- NbIrSe$_4$ (niobium iridium selenide) [Cm]: r²SCAN+rVV10 shear modulus 21.4 GPa, E 55.5 GPa, Poisson's ratio 0.30, crystal density 7.60 g cm⁻³, bulk modulus 33.1 GPa, universal anisotropy 14
- Pd5Cu [C2/m]: DFT (r2SCAN) shear modulus 55.6 GPa, E 151 GPa, Poisson's ratio 0.36, crystal density 11.4 g cm⁻³, bulk modulus 180 GPa, universal anisotropy 1.1